Computed values

[MACE-MPA-0 (machine-learned potential)] β-molybdenum digermanide (I4/mmm, #139): volume of the unit cell = 94.24 Å³, number of formula units Z = 2